First-principles data

DFT-r2SCAN run on Y2Sr2Se5 (P21/m) finished: cell volume V = 2064 Å³, number of formula units Z = 8
rev-vdW-DF2 run on GeSb2STe3 (R3m) finished: unit cell volume (hexagonal axes, 21 atoms) = 638.3 Å³
MACE-MPA-0 (machine-learned potential) run on Ru2CaSrO6 (I-42m) finished: conventional cell volume = 243.9 Å³, number of formula units Z = 2
r²SCAN+rVV10 run on Ag5IO6 (R-3c) finished: unit cell volume (hexagonal axes) = 963.4 Å³, number of atoms in the cell = 72, volume per atom = 13.38 Å³
DFT-PBEsol run on CuRhSc2 (Fm-3m) finished: unit cell volume (Z = 4) = 262.2 Å³, volume per atom = 16.38 Å³
r²SCAN+rVV10 run on Pb4Ga4GeS12 (P-421c) finished: unit cell volume (Z = 2) = 982.0 Å³
rev-vdW-DF2 run on PtBr2 (C2/m) finished: cell volume = 165.1 Å³, number of formula units Z = 2
TM run on HfNb2VC4 (P4/mmm) finished: volume of the conventional unit cell = 87.33 Å³, number of atoms in the cell = 8, volume per atom = 10.92 Å³
r²SCAN+U run on Mo2ScO6 (P21) finished: unit cell volume = 209.3 Å³, number of atoms in the cell = 18, volume per atom = 11.63 Å³
PET-OMAD-S (machine-learned potential) run on cubic NbN finished: volume of the unit cell = 83.99 Å³, number of atoms in the cell = 8
r²SCAN+rVV10 run on TaBaO3 (Pm-3m) finished: unit cell volume = 67.95 Å³, number of atoms in the cell = 5, volume per atom = 13.59 Å³
PET-MAD-S 1.6 (machine-learned potential) run on Ag2GeS3 (Imm2) finished: cell volume V (12 atoms) = 267.6 Å³, volume per atom = 22.30 Å³